First-principles data

Formula; Space group; System; Method; Remark; Result
Mg2NiGa2; C2/m; -; DFT (r2SCAN); -; "L* value 80; CIELAB a* (+ red, − green) 4; CIE 1976 b* coordinate 2; CIELAB chroma C* 5"
beta-NaGaO2; -; Na_i; r2SCAN with HSE06 band edges; -; "(1+/0) donor level above the valence band 4.53 eV; (1+/0) donor level below the conduction band 0.13 eV"
Li2KInCl6; R-3; -; MACE-MPA-0 (machine-learned potential); -; lowest zone-centre optic mode frequency (negative when imaginary) 68.40 cm^-1
1T-SnSeS; -; T = 600 K; r2SCAN+rVV10; -; "Λ_median of heat-carrying phonons 25 nm; median group speed of heat-conducting phonon modes 2.7 km s⁻¹; κ-weighted median phonon relaxation time 7.7 ps"
Y2Cu(SO4)2(TeO3)2; P-1; -; DFT (r2SCAN); -; "principal component of the electric field gradient at the tellurium site -49.4 ×10²¹ V/m²; Te quadrupolar asymmetry parameter η_Q 0.18; principal component of the electric field gradient at the sulfur site -1.84 ×10²¹ V/m²; S quadrupolar asymmetry parameter η_Q 0.85; absolute value of the nuclear quadrupole coupling constant of sulfur 3.09 MHz; S NQR frequency ν_NQR (highest line) 1.72 MHz"
Cr2MoSiO6; P1; T = 600 K; r2SCAN+U; -; "lattice thermal conductivity (κ_l) along [100] 5.1 W m-1 K-1; b-axis lattice thermal conductivity 5.3 W m-1 K-1; phonon thermal conductivity parallel to c 5.6 W m-1 K-1"
Bi3O5; C2/m; -; DFT (r2SCAN); -; "average Bi Bader charge 2.02 e; average O Bader charge -1.21 e"
Si (110) with a BaMg2As2 (0001) overlayer, fit 2; -; -; r2SCAN+rVV10; -; "W_sep 1.06 J/m^2; shortest interatomic distance across the interface 2.49 angstrom; interface dipole (ID) -1.91 eV"
LaZn2Ga; P6_3/mmc; -; DFT (r2SCAN); -; ΔH_f -0.5 eV per atom
wolframite-type ZnMoO4; -; -1.5% [001] uniaxial strain; r2SCAN+D3(BJ)-ATM; -; "elastic strain energy 1.575 meV/atom; uniaxial stress (+ tensile, − compressive) -3.040 GPa"
Sc5Se4S; Immm; -; DFT (r2SCAN); -; "shear modulus G 47.0 GPa; modulus of elasticity 120 GPa; Poisson's coefficient ν 0.28; D_calc 4.80 g cm⁻³; B 90.9 GPa; elastic anisotropy (universal index) 1.7"
SiSe2; P2_1/c; free carriers (electrons); HSE06+SOC; -; "Seebeck coefficient S at T = 600 K and doping concentration 1e+18 cm⁻³ -665 μV/K; Seebeck coefficient S at T = 600 K and doping concentration 1e+19 cm⁻³ -467 μV/K; Seebeck coefficient S at T = 600 K and doping concentration 1e+20 cm⁻³ -272 μV/K; Seebeck coefficient S at T = 600 K and doping concentration 1e+21 cm⁻³ -93 μV/K"
CrRhSe4; C2/m; -; r2SCAN+rVV10; -; "free-carrier plasma frequency 2.81 eV; r.m.s. Fermi speed 3.23 ×10⁵ m/s; ρλ 21.9 ×10⁻¹⁶ Ω m²; lowest plasma frequency ω_p 1.88 eV; ω_p,max 3.55 eV; product of bulk resistivity and mean free path (ρ_0λ) along the optimal axis 14.0 ×10⁻¹⁶ Ω m²"
Ti4Rh2In5; P2/m; -; DFT (r2SCAN); -; "principal component of the electric field gradient at the rhodium site 8.91 ×10²¹ V/m²; Rh quadrupolar asymmetry parameter η_Q 0.38"
AgCuInGaTe4; I-4; -; derived from HSE06, and from the study of doping limits (r2SCAN+rVV10, against HSE06's band edges); -; Fermi energy range ΔE_F between the two doping limits 0.82 eV
Rh2IrZn; Cm; -; DFT (r2SCAN); -; "Rh 4d orbital occupancy per atom 8.3; normalized first moment of the occupied Rh 4d projected density of states about E_F -2.86 eV; Ir 5d orbital occupancy per atom 7.9; normalized first moment of the occupied Ir 5d projected density of states about E_F -3.39 eV; Zn 3d orbital occupancy per atom 10; normalized first moment of the occupied Zn 3d projected density of states about E_F -7.25 eV"
WInO4; Cmmm; +3% biaxial strain in the (001) plane; DFT-PBEsol; -; lowest zone-centre optic mode frequency (negative when imaginary) 103.4 cm^-1
KTl2IrBr8; P2/m; -; r2SCAN+rVV10; -; "width of the hyperbolic frequency range 0.08 eV; interband ε_2 averaged over 800–2500 nm 1.9"
Rb6AlSb3; P2_1/m; -; r2SCAN+rVV10; without LO-TO splitting; maximum zone-center phonon frequency (no LO-TO splitting) 331 cm^-1
Mg8PdSn2; Immm; -; DFT (r2SCAN); -; "optical dielectric constant (real part, 633 nm) -12; ε_2 at 633 nm 40"
Au3NbTe4; P-43m; v_Nb; r2SCAN+rVV10 with HSE06 band edges; further charges may be stable; "no. of unpaired electrons for defect charge +1 0.00; no. of unpaired electrons for defect charge -1 0.00; no. of unpaired electrons for defect charge -2 1; no. of unpaired electrons for defect charge -4 1; no. of unpaired electrons for defect charge -5 0.00"
CdC2O4·3H2O; P-1; -; hybrid DFT (HSE06); -; "computed direct band gap 5.42 eV; bandgap calculated with spin–orbit coupling (SOC) 5.39 eV"
RaNiF4; Cmc21; -; r2SCAN+U; -; total magnetic moment per atom 0.0 Bohr magnetons per atom
MgZn3S4; I-42m; V on Mg's site; hybrid DFT (HSE06); -; "(1+/0) donor level above the valence band 1.93 eV; (1+/0) donor level below the conduction band 1.68 eV"